DFT results

| Compound | Space group | Case | Functional | Result |
|---|---|---|---|---|
| YAuSi | P63/mmc, hexagonal | Au 4f7/2 XPS peak | DFT-HSE06 | core-level binding energy referenced to the Fermi level 84.22 eV |
| NiPdGe | P4/nmm | Pd 3d core level, reference: palladium, in space group 225 | DFT-r2SCAN | core-level binding energy referenced to the Fermi level 336.83 eV; core-level binding energy shift 1.75 eV; initial-state contribution to the binding energy shift 1.11 eV; screening contribution to ΔEB 0.63 eV |
| C15 Laves phase TaV2 | - | Ta 4f XPS peak, reference: tantalum, in space group 229 | DFT-r2SCAN | core-level binding energy referenced to the Fermi level 21.76 eV; core-level binding energy shift 0.16 eV; initial-state contribution to the binding energy shift 0.05 eV; screening contribution to ΔEB 0.11 eV |
| ζ′-Au5Sn | - | Sn 3d XPS peak, reference: white tin, in space group 141 | DFT-r2SCAN | core-level binding energy referenced to the Fermi level 485.29 eV; core-level binding energy shift 0.39 eV; initial-state contribution to the binding energy shift 0.30 eV; screening contribution to ΔEB 0.09 eV |
| LaIr4B4 | P42/n, tetragonal | B 1s XPS peak | DFT-HSE06 | core-level binding energy referenced to the Fermi level 188.65 eV |
| H-phase Ti2AlN | - | Ti 2p XPS peak, reference: titanium, in space group 194 | DFT-r2SCAN | core-level binding energy referenced to the Fermi level 454.04 eV; core-level binding energy shift 0.24 eV; initial-state contribution to the binding energy shift 0.14 eV; screening contribution to ΔEB 0.10 eV |
| AuGa2 | Fm-3m | Ga 2p3/2 core level | DFT-HSE06 | core-level binding energy referenced to the Fermi level 1113.91 eV |
| molybdenum mononitride | P63/mmc, hexagonal | Mo 3d XPS peak, reference: molybdenum, in space group 229 | DFT-r2SCAN | core-level binding energy referenced to the Fermi level 228.90 eV; core-level binding energy shift 1.00 eV; initial-state contribution to the binding energy shift 1.19 eV; screening contribution to ΔEB -0.19 eV |
| Zr3Al3C5 | P63/mmc | C 1s core level, reference: graphite, in space group 194 | DFT-r2SCAN | core-level binding energy referenced to the Fermi level 281.97 eV; core-level binding energy shift -2.43 eV; initial-state contribution to the binding energy shift -1.38 eV; screening contribution to ΔEB -1.05 eV |
| NiPdSi2 | P21/m, monoclinic | Si 2p XPS peak, reference: silicon, in space group 227 | DFT-r2SCAN | core-level binding energy referenced to the Fermi level 99.47 eV; core-level binding energy shift 0.68 eV; initial-state contribution to the binding energy shift 1.12 eV; screening contribution to ΔEB -0.44 eV |
| Ti7TaC8 | Fm-3m, cubic | Ti 2p XPS peak, reference: titanium, in space group 194 | DFT-r2SCAN | core-level binding energy referenced to the Fermi level 454.50 eV; core-level binding energy shift 0.70 eV; initial-state contribution to the binding energy shift 0.16 eV; screening contribution to ΔEB 0.54 eV |